r2SCAN+rVV10 gives rhombohedral platinous bromide (R-3) a magnetic moment of 0.00 μB per formula unit.

r2SCAN+rVV10 gives monoclinic Mg₅CrAs₄ (P2₁/m) (remark: the magnetic order is undecided) a magnetic moment of 0.00 μB per formula unit.

DFT (PBE) gives orthorhombic AgCrP₂Se₆ (Fdd2) a magnetic moment of 3.0 μB per formula unit.

rSCAN predicts that VSi2 (Fm-3m) (remark: another spin order may be lower) has a magnetic moment of 2.38 μB per formula unit.

r2SCAN+rVV10 predicts that tetragonal CaBe(BH₄)₄ (P-4) has a magnetic moment of 0.00 μB per formula unit.

r2SCAN meta-GGA gives orthorhombic VCoAs (Pnma) a magnetic moment of 0.00 μB per formula unit.

r2SCAN meta-GGA gives monoclinic ThBeAs₂ (P2₁/c) a magnetic moment of 0.00 μB per formula unit.

r2SCAN meta-GGA gives EuVO4 (I41/amd) a magnetic moment of 6.0 μB per formula unit.

r2SCAN+rVV10 predicts that rhombohedral disodium hexahydroxoplatinate (R-3) has a magnetic moment of 0.00 μB per formula unit.

PBE0 predicts that tetragonal gadolinium dicarbide (I4/mmm) (remark: in its own antiferromagnetic order) has a magnetic moment of 0.00 μB per formula unit.

PBE+U gives orthorhombic Na₂MnSnO₄ (Pmn2₁) (remark: another spin order may be lower) a magnetic moment of 5.00 μB per formula unit.

vdW-DF-cx gives VIr (Pm-3m) a magnetic moment of 1.65 μB per formula unit.